DFT results

Sr3Ga2O6 [No. 139], electron transport; HSE06 + spin-orbit coupling; highest power factor normalised by the relaxation time at 300 K: 3.0 ×10¹⁰ W/(m K² s); highest power factor normalised by the relaxation time at 600 K: 8.6 ×10¹⁰ W/(m K² s); highest power factor normalised by the relaxation time at 900 K: 14 ×10¹⁰ W/(m K² s)
CaBiSbO6 [No. 163], electron transport; HSE06 + spin-orbit coupling; highest power factor normalised by the relaxation time at 300 K: 2.8 ×10¹⁰ W/(m K² s); highest power factor normalised by the relaxation time at 600 K: 7.7 ×10¹⁰ W/(m K² s); highest power factor normalised by the relaxation time at 900 K: 14 ×10¹⁰ W/(m K² s)